Simulation summary

We ran r2SCAN+U on rutile MoO2 in P42/mnm and found that its thermal pressure coefficient along the a axis at 300 K is 2.8 MPa/K, its thermal pressure coefficient along the b axis at 300 K is 2.8 MPa/K and its thermal pressure slope ∂Pth/∂T along c at 300 K is 3.1 MPa/K.

When α-Ga₂O₃ is calculated with DFT (r2SCAN), the thermal pressure coefficient along the a axis at 300 K is 4.8 MPa/K, the thermal pressure coefficient along the b axis at 300 K is 4.8 MPa/K and the thermal pressure slope ∂Pth/∂T along c at 300 K is 4.8 MPa/K.

We ran DFT (r2SCAN) on ZnGeN2 in I-42d and found that its thermal pressure coefficient along the a axis at 300 K is 2.5 MPa/K, its thermal pressure coefficient along the b axis at 300 K is 2.5 MPa/K and its thermal pressure slope ∂Pth/∂T along c at 300 K is 2.2 MPa/K.

We ran DFT (r2SCAN) on NiAs-type AlAs in P6₃/mmc and found that its thermal pressure coefficient along the a axis at 300 K is 3.4 MPa/K, its thermal pressure coefficient along the b axis at 300 K is 3.4 MPa/K and its thermal pressure slope ∂Pth/∂T along c at 300 K is 5.5 MPa/K.

We ran r2SCAN+rVV10 on rhombohedral Sb2Te3 in R-3m and found that its thermal pressure coefficient along the a axis at 300 K is 1.7 MPa/K, its thermal pressure coefficient along the b axis at 300 K is 1.7 MPa/K and its thermal pressure slope ∂Pth/∂T along c at 300 K is 1.1 MPa/K.

When Zr₃AlC₂ MAX phase is calculated with DFT (r2SCAN), the thermal pressure coefficient along the a axis at 300 K is 3.3 MPa/K, the thermal pressure coefficient along the b axis at 300 K is 3.3 MPa/K and the thermal pressure slope ∂Pth/∂T along c at 300 K is 2.5 MPa/K.

When stannite-type Cu₂CdGeTe₄ is calculated with r2SCAN+rVV10, the thermal pressure coefficient along the a axis at 300 K is 1.5 MPa/K, the thermal pressure coefficient along the b axis at 300 K is 1.5 MPa/K and the thermal pressure slope ∂Pth/∂T along c at 300 K is 1.4 MPa/K.